According to r2SCAN+rVV10, Rb2SiAs2 in #72 has a G of 9.5 GPa, a Young's modulus of 25.1 GPa, a negative ratio of transverse to axial strain of 0.32, a volumetric mass density of 3.66 g/cm³, a bulk modulus −V(∂P/∂V) of 22.9 GPa and a universal anisotropy index (5G_V/GR + KV/KR − 6) of 6.1.
At the r²SCAN level, TiNi4Ge in #12 shows a G of 61.9 GPa, a Young's modulus of 168 GPa, a negative ratio of transverse to axial strain of 0.36, a volumetric mass density of 8.44 g/cm³, a bulk modulus −V(∂P/∂V) of 202 GPa and a universal anisotropy index (5G_V/GR + KV/KR − 6) of 2.5.